{"compound": "ZnO", "space_group": "I4/m", "method": "HSE06", "computed band gap [eV]": 2.80, "observed": "ZnO (hexagonal): band gap = 3.3 eV (4 K, direct)"}
{"compound": "3R-copper aluminum dioxide", "system": "(11-20)-plane biaxial strain: -3%, cell clamped out of plane", "method": "mTASK", "computed band gap [eV]": 3.01}
{"compound": "monoclinic Li9Al4", "space_group": "C2/m, no. 12", "method": "r²SCAN", "permittivity at 633 nm (ε1)": 3.5, "permittivity at 633 nm (ε2)": 14}
{"compound": "hexagonal Mg3NiMo4N8", "space_group": "P63/mmc, no. 194", "method": "r²SCAN", "bulk modulus [GPa]": 269}
{"compound": "trigonal K3Cl2I(11-20)", "space_group": "P-3m1, no. 164", "system": "9.2 Å slab", "method": "N12-SX", "computed smallest direct gap [eV]": 4.438}
{"compound": "GaAs0.625P0.375/In0.3125Al0.6875As0.0625P0.9375 on GaAs(001)", "method": "HSE06 + spin-orbit coupling", "electron barrier from the first layer into the second [eV]": -0.190, "hole barrier from the first layer into the second [eV]": 0.659, "computed first layer's gap [eV]": 1.605, "computed second layer's gap [eV]": 2.074}
{"compound": "monoclinic Ge5F12", "space_group": "P21/c, no. 14", "method": "r2SCAN+rVV10", "rms displacement along one axis at 298 K (Ge) [Å]": 0.133, "rms displacement along one axis at 298 K (F) [Å]": 0.152}
{"compound": "tetragonal Lu2OsPd", "space_group": "P4/mmm, no. 123", "method": "r²SCAN", "permittivity at 633 nm (ε1)": 0.67, "permittivity at 633 nm (ε2)": 20}
{"compound": "HfV4Mo5", "space_group": "P4/mmm", "method": "r²SCAN", "energy of formation [eV/atom]": -0.07}
{"compound": "hexagonal CaIrSn", "space_group": "P-62m, no. 189", "method": "r²SCAN", "permittivity at 633 nm (ε1)": -3.4, "permittivity at 633 nm (ε2)": 18}
{"compound": "Al4P3As", "space_group": "Amm2", "method": "r²SCAN", "lattice constant a [Å]": 3.904, "lattice constant b [Å]": 15.61, "lattice constant c [Å]": 11.04}
{"compound": "ZrNiPdSi2", "space_group": "I-4m2", "method": "HSE06", "bulk modulus [GPa]": 178}
{"compound": "Sc2Mn2O7", "space_group": "Fd-3m", "system": "Ti substituting for Sc, 1 in 8", "method": "HSE06", "remark": "doubtful: it includes the strain energy of another functional's geometry", "substitution energy [eV]": 1.93}
{"compound": "cubic PdInSn", "space_group": "F-43m, no. 216", "method": "r²SCAN", "density [g/cm³]": 8.50, "energy above competing phases [meV/atom]": -18, "cohesive energy [eV/atom]": 3.67, "states at Fermi level [per eV per atom]": 0.33}
{"compound": "cubic YZn(110)/c-BN(110)", "method": "r2SCAN+rVV10 with HSE06 band edges", "remark": "this method failed a lab check: a barrier's change between two metals on one substrate", "electron barrier [eV]": 2.75, "hole barrier [eV]": 3.04}
{"compound": "L12-ordered Au3Cu", "system": "uniaxial [111] strain of -3%", "method": "PET-OMAD-S (machine-learned potential)", "lowest optical phonon at the zone centre (negative if imaginary) [cm⁻¹]": 80.62}